Computed values

Cd2 F6 Sr1 (P3̄1m, no. 162); WC; volume of the unit cell: 149.0 Å³; number of formula units Z: 1